DFT results

- HfNb3C4 (Pm-3m): PET-OMAD-S (machine-learned potential) unit cell volume 90.33 Å³, number of formula units Z 1, volume per atom 11.29 Å³
- Zr2Co11 (R-3m): DFT (PBE) unit cell volume (hexagonal axes) 496.9 Å³, number of formula units Z 3, volume per atom 12.74 Å³